Calculated properties

With r²SCAN, we obtain for InTiSe2 (indium titanium selenide) in R-3m a ħω_p (intraband, unscreened) of 4.18 eV, a smallest principal value of unscreened ħω_p of 2.15 eV, an energy of the lowest plasmon mode of 7.07 eV, a plasmonic quality factor −ε1/ε2 at 633 nm of 0.23 and an absorptance averaged over the solar spectrum in the opaque limit of 46 %.

Calculations on Ru6ZnSi5 (ruthenium zinc silicide) in Immm with r²SCAN yield a ħω_p (intraband, unscreened) of 6.01 eV, a smallest principal value of unscreened ħω_p of 5.67 eV, an energy of the lowest plasmon mode of 23.73 eV, an absorptance averaged over the solar spectrum in the opaque limit of 46 %, a T_vis of a 10 nm film of 38 % and a hyperbolic window width of 0.00 eV.

With r2SCAN+rVV10, we obtain for La5YSe6 in C2/m a ħω_p (intraband, unscreened) of 5.01 eV, an energy of the lowest plasmon mode of 11.52 eV, a plasmonic quality factor −ε1/ε2 at 633 nm of 0.67, an absorptance averaged over the solar spectrum in the opaque limit of 41 %, a T_vis of a 10 nm film of 70 % and a hyperbolic window width of 0.00 eV.

With r2SCAN+rVV10, we obtain for Sc2S3-type Se3Yb2 a ħω_p (intraband, unscreened) of 0.97 eV, a smallest principal value of unscreened ħω_p of 0.72 eV, an absorptance averaged over the solar spectrum in the opaque limit of 75 %, a T_vis of a 10 nm film of 88 % and a mean interband ε″ (800–2500 nm) of 11.

Calculations on Y2CrAgC (yttrium chromium silver carbide) in P4/mmm with r²SCAN yield a ħω_p (intraband, unscreened) of 3.32 eV, a smallest principal value of unscreened ħω_p of 2.84 eV, an energy of the lowest plasmon mode of 12.68 eV, an absorptance averaged over the solar spectrum in the opaque limit of 53 %, a T_vis of a 10 nm film of 37 % and a hyperbolic window width of 0.00 eV.

With r²SCAN, we obtain for Y2Pt6Sn intermetallic in C2/m a ħω_p (intraband, unscreened) of 3.49 eV, a smallest principal value of unscreened ħω_p of 3.18 eV, an energy of the lowest plasmon mode of 12.43 eV, a plasmonic quality factor −ε1/ε2 at 633 nm of 0.01, an absorptance averaged over the solar spectrum in the opaque limit of 41 % and a T_vis of a 10 nm film of 21 %.

With r²SCAN, we obtain for LaPd8Pt4 intermetallic in I4/mmm a ħω_p (intraband, unscreened) of 3.89 eV, a smallest principal value of unscreened ħω_p of 3.32 eV, an energy of the lowest plasmon mode of 8.35 eV, a plasmonic quality factor −ε1/ε2 at 633 nm of 0.39, an absorptance averaged over the solar spectrum in the opaque limit of 32 % and a T_vis of a 10 nm film of 24 %.

With r²SCAN, we obtain for TaMnCo intermetallic in Imma a ħω_p (intraband, unscreened) of 3.00 eV, a smallest principal value of unscreened ħω_p of 2.83 eV, an energy of the lowest plasmon mode of 20.25 eV, an absorptance averaged over the solar spectrum in the opaque limit of 39 %, a T_vis of a 10 nm film of 14 % and a hyperbolic window width of 0.00 eV.

With r²SCAN, we obtain for SmAu2Si2 (samarium gold silicide) in I4/mmm a ħω_p (intraband, unscreened) of 5.15 eV, an energy of the lowest plasmon mode of 15.26 eV, an onset of interband transitions of 0.31 eV, an absorptance averaged over the solar spectrum in the opaque limit of 45 %, a T_vis of a 10 nm film of 25 % and a hyperbolic window width of 0.00 eV.

With r²SCAN, we obtain for Mg5RhPt4 in P4/mmm a ħω_p (intraband, unscreened) of 5.13 eV, a smallest principal value of unscreened ħω_p of 4.67 eV, an energy of the lowest plasmon mode of 15.69 eV, a plasmonic quality factor −ε1/ε2 at 633 nm of 0.88, an absorptance averaged over the solar spectrum in the opaque limit of 28 % and a T_vis of a 10 nm film of 30 %.

With r²SCAN, we obtain for CaMgGa intermetallic in Pmmn a ħω_p (intraband, unscreened) of 4.21 eV, a smallest principal value of unscreened ħω_p of 1.59 eV, an energy of the lowest plasmon mode of 11.79 eV, a plasmonic quality factor −ε1/ε2 at 633 nm of 0.42, an absorptance averaged over the solar spectrum in the opaque limit of 36 % and a T_vis of a 10 nm film of 25 %.

With r²SCAN, we obtain for Zr in Ibam a ħω_p (intraband, unscreened) of 3.11 eV, a smallest principal value of unscreened ħω_p of 2.60 eV, an energy of the lowest plasmon mode of 9.97 eV, a plasmonic quality factor −ε1/ε2 at 633 nm of 0.09, an absorptance averaged over the solar spectrum in the opaque limit of 39 % and a T_vis of a 10 nm film of 16 %.